Within hybrid DFT (HSE06), the sodium cadmium indium telluride NaCd2InTe4 (space group I-42m) is found to have a calculated min. direct gap of 1.69 eV, a crystal density of 4.91 g/cc and a formation energy with respect to competing phases of 13 meV/atom. SnO with 10^16.3 sodium dopant atoms per cubic centimetre, synthesized at 300 °C with the anion share set to 1 was studied in VASP (PBEsol) (remark: an upper limit), where its compensating charge density (log10 of the value in cm⁻³) equals 12. Within r²SCAN+rVV10, K2Mg2H3F3 (space group R-3m) is found to have a crystal density of 2.48 g/cc, a formation energy with respect to competing phases of 14 meV/atom and a crystal binding energy relative to isolated atoms of 3.50 eV per atom. the lead magnesium selenide Pb2Mg5Se7 (space group R-3m) was studied in hybrid DFT (HSE06), where its calculated energy band gap equals 0.99 eV. the cobalt gallium oxide CoGaO3 (space group R-3) (temperature: 300) was studied in Boltzmann equation in PET-MAD, on a structure that the potential relaxed and DFT didn't, where its isotropic average of the lattice thermal conductivity κl at room temperature from MLP-based BTE calculations equals 20.26 W/mK, its κph at room temperature along the most thermally conductive direction, from the BTE using a machine learning potential (MLP) equals 20.57 W/mK, its phonon thermal conductivity κph in the direction where it is lowest, from the Boltzmann equation with an ML potential at room temperature equals 20.11 W/mK, its ratio of largest to smallest principal lattice thermal conductivity at room temperature from the phonon Boltzmann equation with a machine-learnt potential equals 1.02, its average lattice thermal conductivity without isotope scattering at room temperature from the Boltzmann transport equation with a machine-learned interatomic potential equals 20.44 W/mK and its mode-averaged relative phonon linewidth ⟨Γ/ω⟩ (MLFF + BTE, 300 K) equals 1.0 %. ordered Mg0.25Zn0.75 (space group P6_3/mmc) was studied in DFT (r2SCAN), where its density of states N(E) averaged over approximately EF ± 0.4 eV equals 0.229 states/eV per atom. β-silicon carbide (biaxial ε∥ = +4.5%, (110) plane) was studied in EDIP (force field), where its energy relative to the unstrained structure equals 60.73 meV/atom and its mean in-plane stress (negative in compression) equals 19.42 GPa. Within PET-OMAD, quasi-harmonic to first order (on a structure that the potential relaxed and DFT didn't), the rubidium copper sulfide RbCuS (space group P6_3/mmc) is found to have an orientationally averaged coefficient of linear thermal expansion α at room temperature from a machine-learned interatomic potential of 21.8 10⁻⁶/K, an a-axis CTE at room temperature (MLIP) of 12.3 10⁻⁶/K, a linear thermal expansion coefficient along the b axis at room temperature from a machine-learned potential of 12.3 10⁻⁶/K and a coefficient of linear thermal expansion parallel to c at room temperature (machine learning force field) of 40.9 10⁻⁶/K.